DFT results

At the GGA-PBEsol level, GaAl2Sb3 (space group P31m) shows a lowest optical phonon at the zone centre (negative if imaginary) of 41.57 cm⁻¹, a mean lattice thermal conductivity at 300 K of 26.93 W/(m K), a lattice thermal conductivity across the c axis at 300 K of 26.30 W/(m K), a lattice thermal conductivity along the c axis at 300 K of 28.19 W/(m K) and a mean lattice thermal conductivity at 300 K with a single isotope of each element of 27.45 W/(m K). According to optB88-vdW, BaReF6 (space group R-3) has a net moment of 0.38 μB/atom. At the GGA-PBEsol level, monoclinic La4Se3SCl4 (space group Pm) ((001) plane strained biaxially by -1.2%) shows a lowest optical phonon at the zone centre (negative if imaginary) of 64.31 cm⁻¹. At the r²SCAN level, the (112) surface of Mg2SeS (space group P-4m2) shows an adsorption energy of whole H2 in r2SCAN of -0.14 eV. At the r²SCAN level, monoclinic Y15HfO24 (space group C2) shows a states at the Fermi level per eV per atom of its element (Y 4d) of 0.18, a states at the Fermi level per eV per atom of its element (Hf 5d) of 0.061 and a states at the Fermi level per eV per atom of its element (O 2p) of 0.025. According to r²SCAN, hollandite KIr4O8 (space group C2/m) has a shear modulus of 37.5 GPa, a Young's modulus of 104 GPa, a Poisson ratio of 0.38, a density of 9.56 g/cm³, a hydrostatic bulk modulus of 119 GPa and a universal anisotropy index of 14. According to r2SCAN+rVV10 shifted to the HSE06 gap, rhombohedral RbAg2SbCl6 (space group R3) has a refractive index at 589 nm (across c) of 2.03 and a refractive index at 589 nm (along c) of 1.98. At the r2SCAN+U level, HoFeO3 (space group Pnma) shows an elastic constant (C44) of 88.9 GPa, an elastic constant (C55) of 87.0 GPa and an elastic constant (C66) of 122 GPa. At the r2SCAN+U level, MnV(PO4)2 (space group P21/m) shows a shear modulus of 42.2 GPa, a Young's modulus of 99.8 GPa, a Poisson ratio of 0.18, a density of 3.46 g/cm³, a hydrostatic bulk modulus of 50.0 GPa and a universal anisotropy index of 0.72. According to r²SCAN, hexagonal LaAu2Ge (space group P63/mmc) has a states at the Fermi level per eV per atom of its element (La 5d) of 0.84, a states at the Fermi level per eV per atom of its element (La 4f) of 0.071, a states at the Fermi level per eV per atom of its element (Au 5d) of 0.11, a states at the Fermi level per eV per atom of its element (Ge 4s) of 0.047 and a states at the Fermi level per eV per atom of its element (Ge 4p) of 0.62. According to r2SCAN with HSE06 band edges, K on Ba's site in BaW2TeO9 (space group P21) has a unpaired electrons (charge +1) of 0.00, a unpaired electrons (charge 0) of 1 and a unpaired electrons (charge -1) of 0.00. According to r²SCAN, TaRhGa (space group P-6m2) has a field gradient Vzz (Ta) of -20.0 ×10²¹ V/m², a field gradient's asymmetry (Ta) of 0.00, a quadrupole coupling size (Ta) of 1536 MHz, a highest NQR line (Ta) of 329 MHz, a field gradient Vzz (Rh) of 3.98 ×10²¹ V/m² and a field gradient's asymmetry (Rh) of 0.00. According to r²SCAN, Sc3RhGa3 (space group C2/m) has a mean Bader basin volume (Sc) of 12.3 Å³, a mean Bader basin volume (Rh) of 23.6 Å³ and a mean Bader basin volume (Ga) of 23.7 Å³. At the B3LYP level, orthorhombic Ba3P3O10Cl (space group Pca21) (r2SCAN-optimized structure) shows a computed band gap of 7.35 eV. According to r2SCAN+rVV10, ZnS(110) (F-43m)/Ho2O3(110) (Ia-3) has a work of separation of 1.49 J/m², a shortest distance across of 1.94 Å and an interface dipole of 2.64 eV. At the r²SCAN level, tetragonal NaPd2Ge2 (space group I4/mmm) shows a states at the Fermi level of 0.37 per eV per atom. According to r²SCAN, A15 V3Ir (space group Pm-3n) has a shear modulus of 134 GPa, a Young's modulus of 343 GPa, a Poisson ratio of 0.28, a density of 10.7 g/cm³, a hydrostatic bulk modulus of 257 GPa and a universal anisotropy index of 0.22. According to r2SCAN+rVV10, ZrIr3(111) (Pm-3m)/TaB2(0001) (P6/mmm) has a work of separation of 5.81 J/m², a shortest distance across of 2.56 Å and a contact potential of -0.137 eV. At the r²SCAN level, triclinic K4ZnO3 (space group P-1) shows a volume of 19.1 Å³/atom. At the r²SCAN level, rhombohedral YIn(BO3)2 (space group R-3) shows a rms displacement along one axis at 0 K (Y) of 0.037 Å, a rms displacement along one axis at 0 K (In) of 0.033 Å, a rms displacement along one axis at 0 K (B) of 0.052 Å and a rms displacement along one axis at 0 K (O) of 0.057 Å. At the GGA-PBEsol level, orthorhombic Pt2B (space group Pnnm) shows a phonon-limited resistivity at 300 K of 12.9 μΩ cm. According to r²SCAN, tetragonal Mg4CuAu5 (space group P4/mmm) has a permittivity at 633 nm (ε1) of -24 and a permittivity at 633 nm (ε2) of 11. At the r²SCAN level, rhombohedral K2Sm2IrO7 (space group R-3c) shows a shear modulus of 43.9 GPa, a Young's modulus of 113 GPa, a Poisson ratio of 0.29, a density of 6.56 g/cm³, a hydrostatic bulk modulus of 88.1 GPa and a universal anisotropy index of 0.18. According to r2SCAN with spin–orbit coupling, conduction electrons in orthorhombic RbF·H2O (space group Pnma) has a Seebeck coefficient at 900 K (doping 1e+18 per cm³) of -549 μV/K, a Seebeck coefficient at 900 K (doping 1e+19 per cm³) of -352 μV/K and a Seebeck coefficient at 900 K (doping 1e+20 per cm³) of -168 μV/K. At the r²SCAN level, monoclinic LaNiPtSn2 (space group P21/m) shows a permittivity at 633 nm (ε1) of -2.0 and a permittivity at 633 nm (ε2) of 14. According to GGA-PBEsol, monoclinic FeNbO4 (space group P2/c) (remark: doubtful) has a hole mass (harmonic mean over directions) of 1.568 m_e. At the r²SCAN level, Ge3C (space group R-3m) shows a lowest optical phonon at the zone centre (negative if imaginary) of 56.43 cm⁻¹. At the r2SCAN+D3(BJ) level, tetragonal CdZnSnSe4 (space group I-4) shows a lowest optical phonon at the zone centre (negative if imaginary) of 58.73 cm⁻¹, a mean electronic relative permittivity of 7.070 and a long-wavelength refractive index (mean over directions) of 2.659. According to HSE, orthorhombic Cd2FeHgTe4 (space group Pmm2) has a lattice constant a of 4.599 Å, a lattice constant b of 9.173 Å, a lattice constant c of 6.423 Å, a density of 6.078 g/cm³, a mean distance to the nearest neighbour of 2.764 Å and a shortest distance from Hg to its first shell of neighbours of 2.837 Å. According to r²SCAN, iridium-193 Mössbauer spectra of cubic Ir2Si (space group Fm-3m) has an isomer shift against Ir metal (Ir) of -0.22 mm/s and a quadrupole splitting (Ir) of 0.00 mm/s. At the MS2 level, CaHfN2 (space group P4/nmm) shows a volume of 15.7 Å³/atom. According to r²SCAN, the (11-20) face of hexagonal MgTi5 (space group P-6m2) (film 5.8 angstroms in thickness) has a density of states within about 0.2 eV of the Fermi level of 1.108 states/eV per atom.